## 2D heterostructure Bi2Te2Se/GaTe
r2SCAN+rVV10 results
binding energy: 12.83 meV/Å²
spacing: 3.748 Å
interface dipole: 0.071 eV